First-principles data

| Crystal | Symmetry | Method | Largest atomic moment [μB] | Magnetisation [T] | Lead of parallel spins over the best other order [meV per magnetic atom] |
|---|---|---|---|---|---|
| TlCrCl3 | I4/mcm | r²SCAN+U | 3.47 | 0.37 | 8.4 |